According to r2SCAN, URhGa5 (P4/mmm, #123) has a U 6d partial density of states at the Fermi level per eV per U atom of 0.28, a U 5f partial density of states at the Fermi level per eV per U atom of 1.10, a Rh 4d partial density of states at the Fermi level per eV per Rh atom of 0.24, a Ga 4s partial density of states at the Fermi level per eV per Ga atom of 0.025 and a Ga 4p partial density of states at the Fermi level per eV per Ga atom of 0.17.

At the r2SCAN level, Pd4Pt2Cu3 (C2/m) shows a Pd 4d partial density of states at the Fermi level per eV per Pd atom of 1.23, a Pt 5d partial density of states at the Fermi level per eV per Pt atom of 1.61 and a Cu 3d partial density of states at the Fermi level per eV per Cu atom of 0.53.

At the r2SCAN level, Nb4V2C3P3 (C2/c) shows a Nb 4d partial density of states at the Fermi level per eV per Nb atom of 0.45, a V 3d partial density of states at the Fermi level per eV per V atom of 1.07, a C 2p partial density of states at the Fermi level per eV per C atom of 0.073 and a P 3p partial density of states at the Fermi level per eV per P atom of 0.12.

At the r2SCAN level, Cu2ZnGa (Pmmn, #59) shows a Cu 3d partial density of states at the Fermi level per eV per Cu atom of 0.078, a Zn 3d partial density of states at the Fermi level per eV per Zn atom of 0.009, a Ga 4s partial density of states at the Fermi level per eV per Ga atom of 0.062 and a Ga 4p partial density of states at the Fermi level per eV per Ga atom of 0.37.

At the r2SCAN level, La3Ag4Au4 (Immm, #71) shows a La 5d partial density of states at the Fermi level per eV per La atom of 0.95, a La 4f partial density of states at the Fermi level per eV per La atom of 0.12, an Ag 4d partial density of states at the Fermi level per eV per Ag atom of 0.039 and an Au 5d partial density of states at the Fermi level per eV per Au atom of 0.054.

At the r2SCAN level, B2 CoGa shows a Co 3d partial density of states at the Fermi level per eV per Co atom of 0.46, a Ga 4s partial density of states at the Fermi level per eV per Ga atom of 0.010 and a Ga 4p partial density of states at the Fermi level per eV per Ga atom of 0.11.

According to r2SCAN, Rh3IrB3 (R-3) has a Rh 4d partial density of states at the Fermi level per eV per Rh atom of 0.68, an Ir 5d partial density of states at the Fermi level per eV per Ir atom of 0.48 and a B 2p partial density of states at the Fermi level per eV per B atom of 0.10.

According to r2SCAN, TaNi15Ge4 (P4/mmm, #123) has a Ta 5d partial density of states at the Fermi level per eV per Ta atom of 0.079, a Ni 3d partial density of states at the Fermi level per eV per Ni atom of 0.22, a Ge 4s partial density of states at the Fermi level per eV per Ge atom of 0.002 and a Ge 4p partial density of states at the Fermi level per eV per Ge atom of 0.14.

According to r2SCAN, Zr12In3Al (P4/mmm) has a Zr 4d partial density of states at the Fermi level per eV per Zr atom of 0.77, an In 5s partial density of states at the Fermi level per eV per In atom of 0.013, an In 5p partial density of states at the Fermi level per eV per In atom of 0.20 and an Al 3p partial density of states at the Fermi level per eV per Al atom of 0.19.

At the r2SCAN level, WMoB2 (I-4m2, #119) shows a W 5d partial density of states at the Fermi level per eV per W atom of 0.42, a Mo 4d partial density of states at the Fermi level per eV per Mo atom of 0.61 and a B 2p partial density of states at the Fermi level per eV per B atom of 0.077.

According to r2SCAN+rVV10, K3Pu3SbSe8 (R-3m) has a Pu 6d partial density of states at the Fermi level per eV per Pu atom of 0.057, a Pu 5f partial density of states at the Fermi level per eV per Pu atom of 3.06, a Sb 5s partial density of states at the Fermi level per eV per Sb atom of 0.085, a Sb 5p partial density of states at the Fermi level per eV per Sb atom of 0.005 and a Se 4p partial density of states at the Fermi level per eV per Se atom of 0.078.

According to r2SCAN, Ti3Ge (Cmcm, #63) has a Ti 3d partial density of states at the Fermi level per eV per Ti atom of 0.57, a Ge 4s partial density of states at the Fermi level per eV per Ge atom of 0.004 and a Ge 4p partial density of states at the Fermi level per eV per Ge atom of 0.072.

At the r2SCAN level, ScHfGa3 (Cmcm, #63) shows a Sc 3d partial density of states at the Fermi level per eV per Sc atom of 0.66, a Hf 5d partial density of states at the Fermi level per eV per Hf atom of 0.72, a Ga 4s partial density of states at the Fermi level per eV per Ga atom of 0.016 and a Ga 4p partial density of states at the Fermi level per eV per Ga atom of 0.17.

At the r2SCAN level, LaMgPd2In4 (Amm2, #38) shows a La 5d partial density of states at the Fermi level per eV per La atom of 0.69, a La 4f partial density of states at the Fermi level per eV per La atom of 0.095, a Pd 4d partial density of states at the Fermi level per eV per Pd atom of 0.13, an In 5s partial density of states at the Fermi level per eV per In atom of 0.065 and an In 5p partial density of states at the Fermi level per eV per In atom of 0.38.

At the r2SCAN level, NiRh3Zn6 (P2_1/m, #11) shows a Ni 3d partial density of states at the Fermi level per eV per Ni atom of 0.42, a Rh 4d partial density of states at the Fermi level per eV per Rh atom of 0.40 and a Zn 3d partial density of states at the Fermi level per eV per Zn atom of 0.010.

According to r2SCAN, CaPtSi (P2_13, #198) has a Ca 3d partial density of states at the Fermi level per eV per Ca atom of 0.14, a Pt 5d partial density of states at the Fermi level per eV per Pt atom of 0.084 and a Si 3p partial density of states at the Fermi level per eV per Si atom of 0.22.

According to r2SCAN, La8GaAl2 (C2/m, #12) has a La 5d partial density of states at the Fermi level per eV per La atom of 0.97, a La 4f partial density of states at the Fermi level per eV per La atom of 0.10, a Ga 4s partial density of states at the Fermi level per eV per Ga atom of 0.028, a Ga 4p partial density of states at the Fermi level per eV per Ga atom of 0.32 and an Al 3p partial density of states at the Fermi level per eV per Al atom of 0.26.

According to r2SCAN, Zr3Ag2Zn4 (P-3m1) has a Zr 4d partial density of states at the Fermi level per eV per Zr atom of 0.70, an Ag 4d partial density of states at the Fermi level per eV per Ag atom of 0.037 and a Zn 3d partial density of states at the Fermi level per eV per Zn atom of 0.009.

At the r2SCAN level, Sr2Zn4In3Al (P-4m2, #115) shows a Sr 4d partial density of states at the Fermi level per eV per Sr atom of 0.46, a Zn 3d partial density of states at the Fermi level per eV per Zn atom of 0.011, an In 5s partial density of states at the Fermi level per eV per In atom of 0.042, an In 5p partial density of states at the Fermi level per eV per In atom of 0.53 and an Al 3p partial density of states at the Fermi level per eV per Al atom of 0.40.

According to r2SCAN, Ti4CuC2 (Cmcm, #63) has a Ti 3d partial density of states at the Fermi level per eV per Ti atom of 0.74, a Cu 3d partial density of states at the Fermi level per eV per Cu atom of 0.18 and a C 2p partial density of states at the Fermi level per eV per C atom of 0.075.

At the r2SCAN level, Sc3Ni8Sn (P3m1, #156) shows a Sc 3d partial density of states at the Fermi level per eV per Sc atom of 0.41, a Ni 3d partial density of states at the Fermi level per eV per Ni atom of 0.60, a Sn 5s partial density of states at the Fermi level per eV per Sn atom of 0.055 and a Sn 5p partial density of states at the Fermi level per eV per Sn atom of 0.52.

At the r2SCAN level, BaIn6 (P4/nbm) shows a Ba 5d partial density of states at the Fermi level per eV per Ba atom of 0.39, an In 5s partial density of states at the Fermi level per eV per In atom of 0.047 and an In 5p partial density of states at the Fermi level per eV per In atom of 0.19.

According to r2SCAN, MgGaAlGe (Pm) has a Ga 4s partial density of states at the Fermi level per eV per Ga atom of 0.075, a Ga 4p partial density of states at the Fermi level per eV per Ga atom of 0.27, an Al 3p partial density of states at the Fermi level per eV per Al atom of 0.17, a Ge 4s partial density of states at the Fermi level per eV per Ge atom of 0.047 and a Ge 4p partial density of states at the Fermi level per eV per Ge atom of 0.28.

According to r2SCAN, BaRuIn2Ga (P4/mmm, #123) has a Ba 5d partial density of states at the Fermi level per eV per Ba atom of 1.21, a Ru 4d partial density of states at the Fermi level per eV per Ru atom of 1.02, an In 5s partial density of states at the Fermi level per eV per In atom of 0.006, an In 5p partial density of states at the Fermi level per eV per In atom of 0.35, a Ga 4s partial density of states at the Fermi level per eV per Ga atom of 0.005 and a Ga 4p partial density of states at the Fermi level per eV per Ga atom of 0.25.